Computed values

r²SCAN with HSE06 band edges gives diamond(110) with a ScSe overlayer (remark: this method failed its lab check) an electron barrier of 4.31 eV and a hole barrier of 0.99 eV.

BEEF-vdW predicts that La4AgSe7 (C2/m, #12) has a density of states within about 0.4 eV of the Fermi level of 0.088 states/eV per atom.